We ran r2SCAN+rVV10 on Br4 Hg1 Li1 Rb1 (space group P2_1/m) and found that its electric field gradient V_zz at Rb is -1.13 ×10²¹ V/m², its asymmetry parameter of the electric field gradient at Rb is 0.30, its magnitude of the Rb quadrupole coupling constant is 3.65 MHz, its highest pure quadrupole resonance frequency of rubidium is 1.85 MHz and its electric field gradient V_zz at Li is -0.022 ×10²¹ V/m². We ran r2SCAN on H1 K6 Na15 Tl18 (space group Pm-3) and found that its electric field gradient V_zz at K is -2.05 ×10²¹ V/m², its asymmetry parameter of the electric field gradient at K is 0.09, its magnitude of the K quadrupole coupling constant is 2.98 MHz, its highest pure quadrupole resonance frequency of potassium is 1.49 MHz and its electric field gradient V_zz at H is 0.00 ×10²¹ V/m². We ran r2SCAN on AgAl2O2(PO4) (space group C2/c) and found that its electric field gradient V_zz at Ag is -6.39 ×10²¹ V/m², its asymmetry parameter of the electric field gradient at Ag is 0.86, its electric field gradient V_zz at Al is -1.79 ×10²¹ V/m², its asymmetry parameter of the electric field gradient at Al is 0.54, its magnitude of the Al quadrupole coupling constant is 6.34 MHz and its highest pure quadrupole resonance frequency of aluminum is 1.81 MHz. When tellurium dioxide (TeO2) (space group C2) is calculated with r2SCAN, the electric field gradient V_zz at Te is -50.4 ×10²¹ V/m² and the asymmetry parameter of the electric field gradient at Te is 0.26. We ran r2SCAN on Ga2 Ge1 Zr5 (space group I4/mcm) and found that its electric field gradient V_zz at Ga is -4.52 ×10²¹ V/m², its asymmetry parameter of the electric field gradient at Ga is 0.79, its magnitude of the Ga quadrupole coupling constant is 18.7 MHz, its highest pure quadrupole resonance frequency of gallium is 10.3 MHz, its electric field gradient V_zz at Ge is 2.08 ×10²¹ V/m² and its asymmetry parameter of the electric field gradient at Ge is 0.00. We ran r2SCAN on Sc8Fe2In (space group Imm2) and found that its electric field gradient V_zz at Fe is 1.92 ×10²¹ V/m², its asymmetry parameter of the electric field gradient at Fe is 0.51, its electric field gradient V_zz at In is -5.13 ×10²¹ V/m², its asymmetry parameter of the electric field gradient at In is 0.33, its magnitude of the In quadrupole coupling constant is 95.8 MHz and its highest pure quadrupole resonance frequency of indium is 15.8 MHz. We ran r2SCAN on ZrMoAl (space group Imma) and found that its electric field gradient V_zz at Zr is -3.18 ×10²¹ V/m², its asymmetry parameter of the electric field gradient at Zr is 0.55, its magnitude of the Zr quadrupole coupling constant is 13.5 MHz, its highest pure quadrupole resonance frequency of zirconium is 3.85 MHz, its electric field gradient V_zz at Mo is 5.02 ×10²¹ V/m² and its asymmetry parameter of the electric field gradient at Mo is 0.31. When Ba1 Br1 I2 K1 (space group Cmcm) is calculated with r2SCAN+rVV10, the electric field gradient V_zz at Br is -1.88 ×10²¹ V/m², the asymmetry parameter of the electric field gradient at Br is 0.79, the magnitude of the Br quadrupole coupling constant is 14.0 MHz and the highest pure quadrupole resonance frequency of bromine is 7.71 MHz. When Cl6 Cs1 Li1 Zr1 (space group P-31c) is calculated with r2SCAN+rVV10, the electric field gradient V_zz at Cl is 5.50 ×10²¹ V/m², the asymmetry parameter of the electric field gradient at Cl is 0.21, the magnitude of the Cl quadrupole coupling constant is 10.9 MHz and the highest pure quadrupole resonance frequency of chlorine is 5.47 MHz. We ran r2SCAN on RbAsF6 (space group R-3) and found that its electric field gradient V_zz at Rb is 1.18 ×10²¹ V/m², its asymmetry parameter of the electric field gradient at Rb is 0.00, its magnitude of the Rb quadrupole coupling constant is 3.80 MHz, its highest pure quadrupole resonance frequency of rubidium is 1.90 MHz, its electric field gradient V_zz at As is -0.37 ×10²¹ V/m² and its asymmetry parameter of the electric field gradient at As is 0.00. We ran r2SCAN+rVV10 on Ca1 Cl6 Li1 Sb1 (space group P-31c) and found that its electric field gradient V_zz at Cl is 11.9 ×10²¹ V/m², its asymmetry parameter of the electric field gradient at Cl is 0.40, its magnitude of the Cl quadrupole coupling constant is 23.4 MHz and its highest pure quadrupole resonance frequency of chlorine is 12.0 MHz. When Ba3 Bi1 O9 Pb2 (space group P-1) is calculated with r2SCAN, the electric field gradient V_zz at Bi is -1.03 ×10²¹ V/m², the asymmetry parameter of the electric field gradient at Bi is 0.95, the magnitude of the Bi quadrupole coupling constant is 10.5 MHz and the highest pure quadrupole resonance frequency of bismuth is 1.62 MHz.